{"formula": "C14H24N2NiO15P4", "sg": "#15", "case": "at 2 GPa", "xc": "HSE06+SOC", "maximum local spin moment [μB]": 1.716, "maximum absolute local orbital moment [μB]": 0.149}
{"formula": "CoGa3", "sg": "P42/mnm", "case": "(111) surface, no spin", "xc": "r2SCAN meta-GGA", "electron work function [eV]": 4.30}
{"formula": "BiAlRuTe5 (bismuth aluminum ruthenium telluride)", "sg": "#62", "xc": "r2SCAN+rVV10", "heat of formation [eV/atom]": -0.26}
{"formula": "Na3Sc3PaSe8 (sodium scandium protactinium selenide)", "sg": "#166", "xc": "r2SCAN+rVV10 shifted to the HSE06 gap", "theoretical onset–gap separation (E_onset − E_gap) [eV]": 0.03, "absorption threshold for vertical transitions at α = 10 μm⁻¹ [eV]": 3.90, "direct contribution to the absorption coefficient at 589 nm [per μm]": 3.7, "maximum theoretical PV efficiency for a 0.5-micrometer-thick absorber (direct absorption only) [%]": 25.1}
{"formula": "Mg-Zn-Al compound Mg3Zn7Al2", "sg": "#166", "xc": "r2SCAN meta-GGA", "absorption cross section per unit volume of a small sphere in water from 400 to 700 nm [μm²/μm³]": 6.7, "absorption cross section per unit volume of a small sphere in water from 700 to 1350 nm [μm²/μm³]": 1.8}
{"formula": "Rb2Hg2IrO6 (rubidium mercury iridium oxide)", "sg": "#2", "xc": "r2SCAN shifted to the HSE06 gap", "principal refractive index at 589 nm (axis inclined 25° to c)": 2.29, "n(589 nm) at 26° from the b axis": 2.70, "refractive index at 589 nm in a direction 9° from the a axis": 3.83}
{"formula": "1L-MoSe2/1L-PtTeS", "xc": "HSE06 with r2SCAN's spin-orbit shift", "theoretical bandgap of PtTeS [eV]": 1.23, "theoretical bandgap of MoSe2 [eV]": 1.79}
{"formula": "RbNaMnBr4 (rubidium sodium manganese bromide)", "sg": "#11", "xc": "r2SCAN+U+rVV10", "hole effective mass along the b axis [m0]": 0.51}